Calculated properties

BaZnGa in P4/nmm, No. 129 by vdW-DF-C09 => unit-cell volume (6 atoms) 154.6 Å³, volume per atom 25.77 Å³
Mg3Si2 in R-3c by r²SCAN => unit-cell volume (hexagonal axes, 30 atoms) 590.7 Å³
BeGeB₂N₄ in I4̄2m, No. 121 by r²SCAN => unit-cell volume 118.6 Å³, number of formula units Z 2
In₂SiSe₅ in Pc, No. 7 by r2SCAN+rVV10 => unit-cell volume (Z = 8) 1797 Å³
Ba₂CrH₆ in Fm3̄m, No. 225 by r²SCAN => unit-cell volume (Z = 4) 524.2 Å³, volume per atom 14.56 Å³
YAl in Cmcm, No. 63 by MACE-MPA-0 (machine-learned potential) => unit-cell volume (8 atoms) 194.8 Å³
Sr₂BC₂N₂(CN) in Cm, No. 8 by HSE06 => unit-cell volume 305.5 Å³, number of atoms in the cell 18
LiHf₃H₈ in Pm3̄m, No. 221 by r²SCAN => unit-cell volume 101.2 Å³, number of atoms in the cell 12, volume per atom 8.430 Å³
LaVP₂ in P4/nmm, No. 129 by r2SCAN+rVV10 => unit-cell volume (8 atoms) 154.7 Å³, volume per atom 19.34 Å³
Li3Ta5V3Fe3Co5Si8 in R3m by r²SCAN => unit-cell volume (hexagonal axes, 81 atoms) 1053 Å³
La4Rh3Si in Pmm2 by r²SCAN => unit-cell volume (Z = 1) 195.4 Å³
Y₂Rh₃Al₉ in C2/c, No. 15 by r²SCAN => unit-cell volume (56 atoms) 927.9 Å³
Cd₅Sn in R32, No. 155 by PET-OMat-S (machine-learned potential) => unit-cell volume (hexagonal axes, 18 atoms) 435.9 Å³
ScTiAuGa in P4mm, No. 99 by PBEsol => unit-cell volume (Z = 1) 68.11 Å³
CsAuTe in Cmcm, No. 63 by N12 => unit-cell volume (Z = 4) 528.1 Å³
ZrV₆MnFe in Cm, No. 8 by PBEsol => unit-cell volume (Z = 2) 235.5 Å³
Sn₂SiGe₃ in Cm, No. 8 by SOGGA => unit-cell volume (Z = 2) 307.1 Å³
NaBiGe₂O₆ in R3, No. 146 by r²SCAN => unit-cell volume (hexagonal axes, 30 atoms) 318.6 Å³, volume per atom 10.62 Å³
Mg₂CdZnS₄ in P4mm, No. 99 by MACE-MPA-0 (machine-learned potential) => unit-cell volume 147.5 Å³, number of formula units Z 1
Y2Sc5GaN8 in C222 by r²SCAN => unit-cell volume (32 atoms) 388.3 Å³
CaAg₂InS₄ in I4̄2m, No. 121 by BEEF-vdW => unit-cell volume (16 atoms) 369.7 Å³
LaRh₂Pt₃ in Cmmm, No. 65 by HSE06 => unit-cell volume 215.2 Å³, number of formula units Z 2
BiSbSTe₂ in R3m, No. 160 by r2SCAN+rVV10 => unit-cell volume (hexagonal axes) 460.8 Å³, number of atoms in the cell 15, volume per atom 30.72 Å³
Zr₆ZnSn in Pm3̄, No. 200 by HSE06 => unit-cell volume (8 atoms) 172.5 Å³
TiVN₂ in Pmm2, No. 25 by PET-MAD-S 1.6 (machine-learned potential) => unit-cell volume (4 atoms) 36.41 Å³, volume per atom 9.104 Å³
Nb₃Mo₂Rh in P4/mmm, No. 123 by PBEsol => unit-cell volume (Z = 1) 96.66 Å³
WNb in Pm3̄m, No. 221 by LDA => unit-cell volume (Z = 1) 32.16 Å³
PdSnTeSe₃ in P2₁, No. 4 by PET-MAD-S 1.6 (machine-learned potential) => unit-cell volume 328.3 Å³, number of atoms in the cell 12
ferroelectric LiTaO₃ by PBEsol => unit-cell volume (hexagonal axes, 30 atoms) 315.8 Å³
Cu₆Sn in R3̄m, No. 166 by HSE06 => unit-cell volume (hexagonal axes, 21 atoms) 282.6 Å³, volume per atom 13.46 Å³
VTaO₄ in P2₁/c, No. 14 by HSE06 => unit-cell volume 132.9 Å³, number of formula units Z 2
MgSeO₃ in R3̄, No. 148 by r2SCAN+rVV10 => unit-cell volume (hexagonal axes, Z = 6) 389.1 Å³